Calculated properties

Crystal	Symmetry	Functional	Result
cesium potassium bromide Cs2K7Br9	Amm2	r²SCAN+rVV10	cell volume 1484 Å³; number of atoms in the cell 36
aluminum indium arsenide Al3InAs4	P-43m	DFT-LDA	unit cell volume 190.7 Å³; number of atoms in the cell 8
hafnium zirconium titanium oxide HfZr2TiO8	I-42m	SevenNet-l3i5+D3(BJ) (machine-learned potential)	cell volume 266.2 Å³; number of formula units Z 2
copper tantalum niobium oxide Cu2TaNbO6	C2/m	r²SCAN+D3(BJ)	volume of the conventional unit cell 534.7 Å³; number of atoms in the cell 40